Computed values

formula & functional & remark & result \\
\hline
CuGaO2 with 10^20.7 magnesium dopant atoms per cubic centimetre, synthesized at 700 °C with the anion share set to 0.7 and the copper share to 1 & HSE06 with PBEsol spin-orbit and vibrational shifts & - & acceptor ionization energy 0.452 eV \\
beryllium-doped diamond (C) with [Be] = 10^18.5 cm⁻³ grown at 1500 °C & our DFT code (r²SCAN) & - & acceptor ionization energy 0.826 eV; chemical-potential supersaturation 3.33 eV \\
4H-SiC, doped with 10^18.1 cm⁻³ Al, grown at 1600 °C with anion share 1 & HSE06 with charged-cell correction & - & acceptor ionization energy 0.213 eV \\
magnesium-doped GaN with a dopant concentration of 10^15.5 cm⁻³, annealed at 800 °C after growth at 800 °C, an anion share of 1 and a hydrogen partial pressure of 10^0 bar & VASP (PBEsol with hybrid band edges) & hydrogen from H2 or its compound with the anion, whichever gives it the lower chemical potential & acceptor ionization energy 0.529 eV \\
AlN (Mg doping 10^16.5/cm³, In doping 10^19/cm³, growth temp. 1400°C, anion share 1) & VASP (PBEsol with hybrid band edges) & - & acceptor ionization energy 1.22 eV \\